r2SCAN gives AgGe₂As₃ (space group Cc) a frequency increase Δω of the highest Raman mode on a linear contraction of 1% of 11.7 cm⁻¹.

r2SCAN with HSE06 band edges predicts that an Y vacancy (VY) in Y₂ZnS₄ (space group Pnma) (Wyckoff site 4c, atomic coordinates 0.23, 0.25, 0.49) has a (-2/+1) level relative to the valence band maximum of 1.19 eV, a (-2/+1) level's depth below the conduction band minimum of 2.19 eV, a (-3/-2) level relative to the valence band maximum of 1.46 eV and a (-3/-2) level's depth below the conduction band minimum of 1.93 eV.

r2SCAN shifted to the HSE06 gap gives GdNpO₄ (space group P4/mmm) a calculated absorption edge offset above Eg of 0.54 eV, an energy at which direct absorption first reaches 10 per micrometre of 2.69 eV, a direct contribution to the absorption coefficient at 589 nm of 0.00 per μm and a η_max of an ideal 0.5 μm thick solar cell (direct transitions only) of 10.3 %.

r2SCAN gives Rh₂CuGe (space group Fm3̄m) an electron-phonon coupling strength λ of 0.134 and a mean free path of electrons at room temperature of 26.29 nm.